Computed values

compound & functional & remark & combined electronic and vibrational thermal conductivity at 600 K [W/mK] \\
\hline
amorphous Zr$_{0.56}$Ti$_{0.33}$Si$_{0.11}$ alloy & r²SCAN & a learned potential made the glass; this method failed its lab check & 9.38 \\